ScHfCu in I4mm by DFT (PBE) -> shear modulus 40 GPa, Young's modulus 105 GPa
Ag17Te2 in P-3, non-spin-polarized by r²SCAN+rVV10 -> formation energy per atom 0.01 eV atom⁻¹